Calculated properties

At the DFT (r2SCAN) level, BiAuAg₄ [Pmma, No. 51] shows a unit cell volume (Z = 2) of 243.8 Å³ and a volume per atom of 20.32 Å³.
According to DFT (PBEsol), Ni₂V₃ [I4/mmm, No. 139] has a unit cell volume of 117.3 Å³ and a number of formula units Z of 2.
At the DFT (LDA) level, PbSnTl₂S₃ [Cm, No. 8] shows a volume of the unit cell of 354.7 Å³, a number of formula units Z of 2 and a volume per atom of 25.34 Å³.
At the DFT (r2SCAN) level, MnTh₂Si₃ [P6/mmm, No. 191] shows a conventional cell volume of 246.8 Å³ and a number of formula units Z of 2.
At the DFT (r2SCAN) level, Mn₃GeP₄ [Cm, No. 8] shows a cell volume of 324.6 Å³ and a number of atoms in the cell of 16.
According to DFT (r2SCAN), MoMnKO₄F [Pna2₁, No. 33] has a unit cell volume of 1107 Å³ and a number of formula units Z of 8.
According to DFT (r2SCAN), Ti2Nb2C3N [R-3m] has a volume of the conventional unit cell (hexagonal axes) of 253.4 Å³ and a number of atoms in the cell of 24.
According to DFT (LDA), Ca₆CTeCl₆ [P4/mmm, No. 123] has a volume of the unit cell of 343.0 Å³ and a number of atoms in the cell of 14.